| crystal | symmetry | method | remark | result |
|---|---|---|---|---|
| HfPdIn | #63 | MACE-MPA-0 (machine-learned potential) | without LO-TO splitting | ω_max(Γ) 153 1/cm |
| CaSc2I6 | #2 | r2SCAN+rVV10 shifted to the HSE06 gap | - | static refractive index n(0) 2.54; high-frequency dielectric constant ε_∞ 6.47; RI at 589 nm 2.47; optical anisotropy Δn in the long-wavelength limit 0.755; optical birefringence at 589 nm 0.847; optical absorption edge at 1 μm⁻¹ (direct transitions only) 1.01 eV |